DFT results

crystal  space group  functional  remark  ratio of bulk to shear moduli (K/G)  longitudinal sound velocity vL [km s⁻¹]  shear wave velocity [km s⁻¹]  Debye velocity [km s⁻¹]  Debye temperature TD [K]  κL,min [W m⁻¹ K⁻¹]
CoGaWO6  P42nm  r2SCAN+U  -  2.00  7.30  4.00  4.46  617  1.8
La2RuRh3P4  P-4m2, No. 115  r2SCAN  metallic, and in good metals electrons carry most of the heat  1.91  5.86  3.25  3.62  420  1.0
Ag2SiTe2Se  Cmc21  r2SCAN+rVV10  -  3.71  3.40  1.52  1.71  168  0.39
Sr3Fe3N5  P-1, No. 2  r2SCAN  -  2.21  5.63  2.99  3.34  405  1.1
Ca3NiZn3  C2/m  r2SCAN  metallic, and in good metals electrons carry most of the heat  2.68  4.01  2.00  2.24  235  0.55
Y2TiZnAs2O2  P-4m2, No. 115  r2SCAN  metallic, and in good metals electrons carry most of the heat  1.88  5.10  2.85  3.17  366  0.90
NiCo2Mn3(PO4)6  P1, No. 1  r2SCAN+U  -  1.93  7.72  4.28  4.77  629  1.8
Y8SiSe3S3  R-3m, No. 166  r2SCAN  metallic, and in good metals electrons carry most of the heat  1.62  5.35  3.11  3.45  356  0.77
RbAlS3  Cc, No. 9  r2SCAN+rVV10  -  2.79  3.35  1.65  1.85  184  0.41
NbMoMn4  F-43m, No. 216  r2SCAN  metallic, and in good metals electrons carry most of the heat  1.42  5.34  3.22  3.56  438  1.1
CuCrHfS4  Imma, No. 74  r2SCAN  -  2.17  5.25  2.80  3.13  351  0.86
NiSc7Br12  R-3, No. 148  r2SCAN+rVV10  -  1.46  3.79  2.27  2.51  253  0.53
TbPdSb  P6_3/mmc, No. 194  r2SCAN  metallic, and in good metals electrons carry most of the heat  2.95  3.84  1.86  2.09  219  0.52
LaCuZn11  C2/m, No. 12  r2SCAN  metallic, and in good metals electrons carry most of the heat  1.69  4.64  2.67  2.96  354  0.89
TlBaVO4  Pnma, No. 62  r2SCAN  -  2.95  3.53  1.71  1.92  220  0.57
Ca2CuRhN2  Pmmm  r2SCAN  metallic, and in good metals electrons carry most of the heat  2.08  6.10  3.30  3.69  438  1.1